Computed values

compound	symmetry	functional	result
HgAs<sub>2</sub>O<sub>6</sub>	P6<sub>3</sub>/mcm, No. 193	r2SCAN+rVV10	unit-cell volume (18 atoms) 204.8 Å³
rock salt SrO	Fm-3m, No. 225	r²SCAN	unit-cell volume (8 atoms) 137.4 Å³
PtAl<sub>4</sub>Si	P4/mmm, No. 123	HSE12s	unit-cell volume (Z = 1) 104.0 Å³
TaRu2Pt	I-4m2	HSE06	unit cell volume 117.1 Å³; number of atoms in the cell 8